Computed values

| formula | space group | method | result |
|---|---|---|---|
| ThZn<sub>2</sub> | P6/mmm, hexagonal | r2SCAN+rVV10 | unit-cell volume 63.30 Å³; number of formula units Z 1; volume per atom 21.10 Å³ |
| VO2(M1) | P21/c | r2SCAN meta-GGA | unit cell volume (Z = 4) 116.9 Å³ |
| HfTaC<sub>2</sub> | P4/mmm, tetragonal | DFT (PBEsol) | cell volume 46.05 Å³; number of formula units Z 1 |
| NaClF<sub>2</sub> | R-3m, rhombohedral | r2SCAN meta-GGA | cell volume V (hexagonal axes) 201.2 Å³; number of formula units Z 3; volume per atom 16.77 Å³ |
| Ba<sub>2</sub>BiNiO<sub>6</sub> | Fm-3m, cubic | r2SCAN+U | volume of the conventional unit cell (40 atoms) 554.4 Å³ |
| CdZnSe<sub>2</sub> | R3m, rhombohedral | Stillinger-Weber (force field) | cell volume V (hexagonal axes) 300.9 Å³; number of formula units Z 3 |
| Al4Ni3Ag | P-4m2 | CHGNet 0.3.0 (machine-learned potential) | cell volume V 107.1 Å³; number of atoms in the cell 8; volume per atom 13.39 Å³ |
| EuOF | R-3m, rhombohedral | SevenNet-l3i5 (machine-learned potential) | volume of the conventional unit cell (hexagonal axes) 264.8 Å³; number of formula units Z 6; volume per atom 14.71 Å³ |
| CdHgMg<sub>5</sub>S<sub>7</sub> | R3m, rhombohedral | DFT (PBEsol) | cell volume V (hexagonal axes, 42 atoms) 976.8 Å³ |
| Ti<sub>2</sub>Co<sub>3</sub>Zn | P-3m1, trigonal | SevenNet-0 (machine-learned potential) | unit cell volume 151.2 Å³; number of formula units Z 2 |
| Tl2ZrF6 | P-3m1 | r2SCAN meta-GGA | cell volume (Z = 1) 156.0 Å³; volume per atom 17.33 Å³ |
| CuMn<sub>2</sub>F<sub>6</sub> | P-1, triclinic | r2SCAN+U | volume of the conventional unit cell (Z = 1) 105.2 Å³; volume per atom 11.69 Å³ |